- CsCl-type MnNi: r2SCAN meta-GGA maximum phonon frequency 287 cm⁻¹, average phonon frequency 207 cm⁻¹, Debye temperature from the mean lattice vibrational frequency 396 K, max. phononic bandgap width 0 cm⁻¹, phonon zero-point energy EZP 38.4 meV atom⁻¹, heat capacity per unit mass at constant volume and 298 K 0.403 J/g·K; vs lab value: MnNi (L1_0, P4/mmm): Debye temperature 422 K (calorimetric, low-temperature specific heat)
- ScCuSi in P-62m: r2SCAN meta-GGA maximum phonon frequency 396 cm⁻¹, average phonon frequency 224 cm⁻¹, Debye temperature from the mean lattice vibrational frequency 429 K, max. phononic bandgap width 0 cm⁻¹, phonon zero-point energy EZP 41.6 meV atom⁻¹, heat capacity per unit mass at constant volume and 298 K 0.492 J/g·K